Calculations on CsLi6NbO6 [R-3m] with DFT-r2SCAN yield a minimum lithium–oxygen bond distance d_min of 1.95 Å, a minimum niobium–oxygen bond distance d_min of 2.02 Å and a minimum cesium–lithium bond distance d_min of 3.00 Å.
With r²SCAN with spin–orbit coupling, we obtain for famatinite (Cu₃SbS₄) (remark: The undoped crystal's own electrons and holes change the coefficient by 10 μV/K or more up to 10²¹ per cm³ at 300 K, up to 10²¹ at 600 K and up to 10²¹ at 900 K, and the second set's often at heavier doping and lower temperature too. Those values hang on the overlap, and on giving electrons and holes the same relaxation time. r2SCAN can close a real gap. HSE06 gives these bands a gap of 0.43 eV) an undoped electrical conductivity over relaxation time along the a axis at 300 K of 21 ×10¹⁸ per Ω m s, an undoped electrical conductivity over relaxation time along the a axis at 600 K of 27 ×10¹⁸ per Ω m s, an undoped electrical conductivity over relaxation time along the a axis at 900 K of 35 ×10¹⁸ per Ω m s, a c-axis electrical conductivity per relaxation time σ/τ of the undoped material at 300 K of 15 ×10¹⁸ per Ω m s, a c-axis electrical conductivity per relaxation time σ/τ of the undoped material at 600 K of 17 ×10¹⁸ per Ω m s and a c-axis electrical conductivity per relaxation time σ/τ of the undoped material at 900 K of 21 ×10¹⁸ per Ω m s.
With DFT-r2SCAN, we obtain for Sr₂PdAlO₆ [R3̄m, rhombohedral] a net spin moment of 0.1 μB per atom.
With HSE06 with spin–orbit coupling, we obtain for hole transport in ZnTa₂O₆ [Imm2, orthorhombic] a (S²σ/τ)_max at T = 300 K of 11 ×10¹⁰ W/(m K² s), a (S²σ/τ)_max at T = 600 K of 28 ×10¹⁰ W/(m K² s) and a (S²σ/τ)_max at T = 900 K of 45 ×10¹⁰ W/(m K² s).
Calculations on Sr2Cu(HSeO3)2(SeO3)2 [P-1] with DFT-r2SCAN yield a root-mean-square displacement of Sr along one axis at 298 K of 0.103 Å, a root-mean-square displacement of Cu along one axis at 298 K of 0.096 Å, a root-mean-square displacement of H along one axis at 298 K of 0.173 Å, a root-mean-square displacement of Se along one axis at 298 K of 0.100 Å and a root-mean-square displacement of O along one axis at 298 K of 0.124 Å.
Calculations on GdCoOs [Imma, orthorhombic] with DFT-r2SCAN yield a local magnetic moment on Gd of 7.25 Bohr magnetons, a local magnetic moment on Co of -1.71 Bohr magnetons and a local magnetic moment on Os of -0.42 Bohr magnetons.
Calculations on TaNb₄C₅ [R3̄m, rhombohedral] (under 6 GPa pressure) with DFT-PBEsol yield an electronic DOS in a window of about ±0.2 eV centered on the Fermi energy of 0.369 states/eV per atom.
Calculations on RbSb(PO₄)₂ [P3̄, trigonal] with DFT-r2SCAN yield an energy spacing of the two uppermost valence bands of 0.00 eV.
Calculations on MgHg₂CdTe₄ [I4̄2m, tetragonal] (temperature: 300, grain: 20, mass of: Hg, mass: 112.4) with Boltzmann equation in r²SCAN, with Hg's mass set to 112.4 yield a mean LTC at 300 K and 20 nm grain size from BTE calculations with the r2SCAN meta-GGA after changing one element's atomic mass of 0.52 W m⁻¹ K⁻¹.
Calculations on Ba₂SrWO₆ [R3̄, rhombohedral] with DFT-r2SCAN yield a ν of the strongest IR band of 556 cm-1, an intensity of the strongest IR band of 2842 km/mol, a total integrated IR intensity of 10340 km/mol and a highest LO frequency of the IR-active modes of 698 cm-1.
With r²SCAN+U+rVV10, we obtain for Li6TiI8 [R-3m] a distance to the convex hull of 2 meV per atom, a ρ_calc of 4.33 g/cm3 and a ΔE_f with SOC of -1.278 eV per atom.
Calculations on Ca₃ZnO₄ [Cmmm, orthorhombic] with DFT-HSE06 yield a calculated min. direct gap of 4.67 eV and a calculated SOC-corrected band gap of 4.67 eV.